Within r²SCAN, Ta3TiSc3N8 [R-3m] is found to have an E_above_hull of 62 meV/atom, a cohesive energy per atom of 6.99 eV/atom, a density of states at the Fermi energy of 0.24 per eV per atom, a band-structure Sommerfeld coefficient γ_band of 8.4 mJ/(mol K²), a mass density of 8.30 g/cm³ and an energy of formation including the spin-orbit interaction of -1.721 eV/atom.

Within r²SCAN, Sr2Ni5Cu5 [Pmmm] is found to have an E_above_hull of 43 meV/atom, a cohesive energy per atom of 3.86 eV/atom, a density of states at the Fermi energy of 0.60 per eV per atom, a band-structure Sommerfeld coefficient γ_band of 17.0 mJ/(mol K²) and a mass density of 7.39 g/cm³.